DFT results

Task: estimate the anisotropic Eliashberg theory in r2SCAN result for TiSiTe (space group P4/nmm).
Answer: superconducting transition temperature from anisotropic Eliashberg theory with the r2SCAN functional 0.0 K

Task: estimate the anisotropic Eliashberg theory in r2SCAN result for LiAgB$_2$ (space group R3m).
Answer: superconducting transition temperature from anisotropic Eliashberg theory with the r2SCAN functional 47.0 K

Q: What does anisotropic Eliashberg theory in r2SCAN give for CaPt$_3$As (space group I4mm)?
A: The superconducting transition temperature from anisotropic Eliashberg theory with the r2SCAN functional is 0.8 K.

Task: estimate the anisotropic Eliashberg theory in r2SCAN result for CaYRu$_4$Si$_4$ (space group P4/mmm).
Answer: superconducting transition temperature from anisotropic Eliashberg theory with the r2SCAN functional 0.0 K

Q: What does anisotropic Eliashberg theory in r2SCAN give for LiN$_2$ (space group P6$_3$/mmc)?
A: The superconducting transition temperature from anisotropic Eliashberg theory with the r2SCAN functional is 0.3 K.